{"formula": "Ni5Pt3", "sg": "P3m1, #156", "xc": "r2SCAN", "remark": "the magnetic order is undecided", "net moment [μB/formula unit]": 5.00}
{"formula": "Hg2IrBr8", "sg": "C2/m", "xc": "r²SCAN+rVV10", "magnetic moment per formula unit [μB]": 0.00}
{"formula": "Sc2Rh4GaSn", "sg": "R-3m", "xc": "r2SCAN", "net moment [μB/formula unit]": 0.47}
{"formula": "VWNi6", "sg": "P4/mmm, #123", "xc": "r2SCAN", "total magnetization [μB per formula unit]": 0.00}
{"formula": "NiAu2ZrO4", "sg": "C2/m", "xc": "r²SCAN+U", "total spin moment per formula unit [μB]": 0.00}
{"formula": "CaMn3Zr4O12", "sg": "Im-3", "xc": "r2SCAN", "remark": "another spin order may be lower", "magnetic moment per formula unit [μB]": 5.0}
{"formula": "BaCu2P2", "sg": "I4/mmm, #139", "xc": "r2SCAN", "M_tot per f.u. [Bohr magnetons]": 0.00}
{"formula": "Be3Si3B2As8", "sg": "P-4, #81", "xc": "r²SCAN+rVV10", "M_tot per f.u. [Bohr magnetons]": 0.00}